Simulation summary

1. Co₇(HPO₄)₄(PO₄)₂ [P1̄]: r2SCAN+U electron density of states mass 19 m_e, effective density of conduction states at 300 K 2e+21 per cm³, distance to the next conduction band of its spin 0.08 eV, hole mass 12 m_e, hole density of states mass 6.5 m_e, effective density of valence states at 300 K 4.1e+20 per cm³
2. Cu2MgF6 [Pnnm]: r²SCAN electron density of states mass 41 m_e, effective density of conduction states at 300 K 6.5e+21 per cm³, distance to the next conduction band of its spin 0.00 eV, hole mass 12 m_e, hole density of states mass 12 m_e, effective density of valence states at 300 K 1e+21 per cm³
3. MgZn₄Co₆O₁₆ [Cm]: r2SCAN+U electron density of states mass 3.9 m_e, effective density of conduction states at 300 K 2e+20 per cm³, distance to the next conduction band of its spin 0.25 eV, distance to the conduction bottom of the other spin 0.90 eV, hole mass 11 m_e, hole density of states mass 14 m_e
4. Cs₃TlV₂Cl₉ [C2/m]: r2SCAN+U+rVV10 electron density of states mass 13 m_e, effective density of conduction states at 300 K 1.1e+21 per cm³, distance to the next conduction band of its spin 1.91 eV, hole density of states mass 12 m_e, effective density of valence states at 300 K 1.1e+21 per cm³, distance to the next valence band of its spin 0.46 eV
5. NiFe₃Sb₂(PO₄)₆ [R3]: r2SCAN+U electron density of states mass 4.1 m_e, effective density of conduction states at 300 K 2.1e+20 per cm³, distance to the next conduction band of its spin 1.56 eV, hole density of states mass 15 m_e, effective density of valence states at 300 K 1.4e+21 per cm³, distance to the next valence band of its spin 0.03 eV
6. ordered Rb₁.₅Na₀.₅AgBi [Pm]: r2SCAN+rVV10 electron density of states mass 0.21 m_e, effective density of conduction states at 300 K 2.3e+18 per cm³, distance to the next conduction band 0.32 eV, hole mass 2.5 m_e, hole density of states mass 4.3 m_e, effective density of valence states at 300 K 2.3e+20 per cm³
7. Rb2Mg(SeO4)2·6H2O [P21/c]: r²SCAN electron density of states mass 0.62 m_e, effective density of conduction states at 300 K 1.2e+19 per cm³, distance to the next conduction band 0.54 eV, hole density of states mass 33 m_e, effective density of valence states at 300 K 4.7e+21 per cm³, distance to the next valence band 0.00 eV
8. BSeF [C2/m]: r2SCAN+rVV10 electron density of states mass 1.2 m_e, effective density of conduction states at 300 K 3.2e+19 per cm³, distance to the next conduction band 2.68 eV, hole mass 0.46 m_e, hole density of states mass 1.7 m_e, effective density of valence states at 300 K 5.6e+19 per cm³
9. MnScCl₅ [C2/c]: r2SCAN+U+rVV10 electron density of states mass 9.9 m_e, effective density of conduction states at 300 K 7.8e+20 per cm³, distance to the next conduction band of its spin 0.03 eV, hole mass 11 m_e, hole density of states mass 9.3 m_e, effective density of valence states at 300 K 7.1e+20 per cm³
10. GdBi2O4At [P4/mmm]: r²SCAN electron density of states mass 0.21 m_e, effective density of conduction states at 300 K 2.3e+18 per cm³, distance to the next conduction band of its spin 1.66 eV, hole mass 0.52 m_e, hole density of states mass 2.7 m_e, effective density of valence states at 300 K 1.1e+20 per cm³
11. C₁₁H₆ClN₄O₃Re [P1̄]: r2SCAN+rVV10 electron density of states mass 4.4 m_e, effective density of conduction states at 300 K 2.3e+20 per cm³, distance to the next conduction band 0.05 eV, hole density of states mass 16 m_e, effective density of valence states at 300 K 1.7e+21 per cm³, distance to the next valence band 0.02 eV
12. CsMnSe2 [C2/c]: r2SCAN+rVV10 electron density of states mass 4.6 m_e, effective density of conduction states at 300 K 2.4e+20 per cm³, distance to the next conduction band of its spin 0.02 eV, hole mass 1.9 m_e, hole density of states mass 3.4 m_e, effective density of valence states at 300 K 1.5e+20 per cm³
13. BaOsCl6 [R-3m]: r2SCAN+rVV10 electron density of states mass 10 m_e, effective density of conduction states at 300 K 8e+20 per cm³, distance to the next conduction band of its spin 0.00 eV, hole mass 37 m_e, hole density of states mass 21 m_e, effective density of valence states at 300 K 2.5e+21 per cm³
14. K₃PaGe₂Te₆ [C2/m]: r2SCAN+rVV10 electron density of states mass 23 m_e, effective density of conduction states at 300 K 2.8e+21 per cm³, distance to the next conduction band 0.05 eV, hole mass 1.1 m_e, hole density of states mass 3.5 m_e, effective density of valence states at 300 K 1.6e+20 per cm³
15. GaSiS₃ [P3̄1m]: r2SCAN+rVV10 electron density of states mass 1.8 m_e, effective density of conduction states at 300 K 5.9e+19 per cm³, distance to the next conduction band 0.04 eV, hole mass 1.4 m_e, hole density of states mass 5.9 m_e, effective density of valence states at 300 K 3.6e+20 per cm³
16. Cs₃NaPu₂O₉ [P3̄m1]: r²SCAN electron density of states mass 7.0 m_e, effective density of conduction states at 300 K 4.6e+20 per cm³, distance to the next conduction band of its spin 0.00 eV, hole mass 3.9 m_e, hole density of states mass 9.0 m_e, effective density of valence states at 300 K 6.8e+20 per cm³
17. Fr₄Ca₃H₁₀ [I4/mmm]: r²SCAN electron density of states mass 1.6 m_e, effective density of conduction states at 300 K 5.1e+19 per cm³, distance to the next conduction band 0.29 eV, hole mass 1.4 m_e, hole density of states mass 3.0 m_e, effective density of valence states at 300 K 1.3e+20 per cm³
18. CsLuMnO3 [Cmcm]: r2SCAN+U electron density of states mass 0.52 m_e, effective density of conduction states at 300 K 9.3e+18 per cm³, distance to the next conduction band of its spin 0.66 eV, hole mass 5.0 m_e, hole density of states mass 10 m_e, effective density of valence states at 300 K 8.5e+20 per cm³
19. RbMnBr₂Cl [R3̄m]: r2SCAN+U+rVV10 electron density of states mass 3.2 m_e, effective density of conduction states at 300 K 1.4e+20 per cm³, distance to the next conduction band of its spin 0.00 eV, hole mass 3.2 m_e, hole density of states mass 7.4 m_e, effective density of valence states at 300 K 5.1e+20 per cm³
20. Cs₂HgI₂F₂ [I4/mmm]: r2SCAN+rVV10 electron density of states mass 0.52 m_e, effective density of conduction states at 300 K 9.5e+18 per cm³, distance to the next conduction band 3.31 eV, hole mass 2.6 m_e, hole density of states mass 4.0 m_e, effective density of valence states at 300 K 2e+20 per cm³
21. Ba₂NpSe₄ [Pbam]: r2SCAN+rVV10 electron density of states mass 4.1 m_e, effective density of conduction states at 300 K 2.1e+20 per cm³, distance to the next conduction band of its spin 0.00 eV, distance to the conduction bottom of the other spin 0.91 eV, hole mass 2.0 m_e, hole density of states mass 2.3 m_e
22. octalithium stannate [R3̄]: r²SCAN electron density of states mass 0.63 m_e, effective density of conduction states at 300 K 1.3e+19 per cm³, distance to the next conduction band 3.50 eV, hole mass 3.1 m_e, hole density of states mass 11 m_e, effective density of valence states at 300 K 9.4e+20 per cm³
23. Rb₃Re₂NCl₁₀ [I4/mmm]: r2SCAN+rVV10 electron density of states mass 3.9 m_e, effective density of conduction states at 300 K 2e+20 per cm³, distance to the next conduction band of its spin 0.02 eV, hole mass 14 m_e, hole density of states mass 9.2 m_e, effective density of valence states at 300 K 7.1e+20 per cm³
24. RbLi2Cd2F7 [I4/mmm]: r²SCAN electron density of states mass 0.52 m_e, effective density of conduction states at 300 K 9.5e+18 per cm³, distance to the next conduction band 1.81 eV, hole mass 1.1 m_e, hole density of states mass 3.5 m_e, effective density of valence states at 300 K 1.7e+20 per cm³
25. K₃PmDy₂Se₆ [C2/m]: r2SCAN+rVV10 electron density of states mass 1.3 m_e, effective density of conduction states at 300 K 3.9e+19 per cm³, distance to the next conduction band 0.37 eV, hole mass 0.70 m_e, hole density of states mass 1.3 m_e, effective density of valence states at 300 K 3.9e+19 per cm³
26. GdAcV₂O₈ [I4̄m2]: r²SCAN electron density of states mass 0.80 m_e, effective density of conduction states at 300 K 1.8e+19 per cm³, distance to the next conduction band of its spin 0.58 eV, distance to the conduction bottom of the other spin 0.07 eV, hole mass 1.9 m_e, hole density of states mass 6.6 m_e
27. Ag2Cr2SbS6 [C2/m]: r²SCAN electron density of states mass 4.9 m_e, effective density of conduction states at 300 K 2.7e+20 per cm³, distance to the next conduction band of its spin 0.44 eV, hole mass 1.8 m_e, hole density of states mass 4.3 m_e, effective density of valence states at 300 K 2.3e+20 per cm³
28. CsScUSe5 [Cmcm]: r2SCAN+rVV10 electron density of states mass 5.4 m_e, effective density of conduction states at 300 K 3.1e+20 per cm³, distance to the next conduction band of its spin 0.00 eV, hole mass 27 m_e, hole density of states mass 12 m_e, effective density of valence states at 300 K 1.1e+21 per cm³
29. Ca₄BiPO [I4mm]: r²SCAN electron density of states mass 0.38 m_e, effective density of conduction states at 300 K 5.9e+18 per cm³, distance to the next conduction band 0.37 eV, hole mass 0.44 m_e, hole density of states mass 1.2 m_e, effective density of valence states at 300 K 3.3e+19 per cm³
30. Ag3P11 [Cm]: r²SCAN electron density of states mass 1.7 m_e, effective density of conduction states at 300 K 5.5e+19 per cm³, distance to the next conduction band 0.32 eV, hole mass 0.39 m_e, hole density of states mass 0.41 m_e, effective density of valence states at 300 K 6.7e+18 per cm³
31. SrSn4Te6 [P1]: r2SCAN+rVV10 electron density of states mass 1.6 m_e, effective density of conduction states at 300 K 5e+19 per cm³, distance to the next conduction band 0.73 eV, hole mass 0.53 m_e, hole density of states mass 0.76 m_e, effective density of valence states at 300 K 1.7e+19 per cm³
32. K₄Na₂Pd(HIO₆)₂·8H₂O [P1̄]: r²SCAN electron density of states mass 0.95 m_e, effective density of conduction states at 300 K 2.3e+19 per cm³, distance to the next conduction band 0.28 eV, hole density of states mass 22 m_e, effective density of valence states at 300 K 2.6e+21 per cm³, distance to the next valence band 0.09 eV